Compound, Space group, Functional, Result
K2ZrTe3, P21/c, r2SCAN+rVV10, average QTAIM charge of K 0.80 e; average QTAIM charge of Zr 1.78 e; average QTAIM charge of Te -1.13 e
Ca6AgIn2, P42/mnm, DFT (r2SCAN), average QTAIM charge of Ca 1.22 e; average QTAIM charge of Ag -1.52 e; average QTAIM charge of In -2.91 e
Ca₂Cu₂Al, "Immm, No. 71", DFT (r2SCAN), average QTAIM charge of Ca 1.32 e; average QTAIM charge of Cu -1.29 e; average QTAIM charge of Al -0.04 e
Cs6Co3Br14, P1, r2SCAN+U+rVV10, average QTAIM charge of Cs 0.85 e; average QTAIM charge of Co 1.09 e; average QTAIM charge of Br -0.60 e
Y6Bi3SbSe2, C2/m, r2SCAN+rVV10, average QTAIM charge of Y 1.71 e; average QTAIM charge of Bi -1.74 e; average QTAIM charge of Sb -1.88 e; average QTAIM charge of Se -1.58 e
Y₂CrFe, "R3m, No. 160", DFT (r2SCAN), average QTAIM charge of Y 1.07 e; average QTAIM charge of Cr -0.64 e; average QTAIM charge of Fe -1.49 e
Cu₅Au₂Zn₅, "C2/m, No. 12", DFT (r2SCAN), average QTAIM charge of Cu -0.02 e; average QTAIM charge of Au -0.79 e; average QTAIM charge of Zn 0.33 e
Rh2AuIn, P4/mmm, DFT (r2SCAN), average QTAIM charge of Rh -0.23 e; average QTAIM charge of Au -0.35 e; average QTAIM charge of In 0.81 e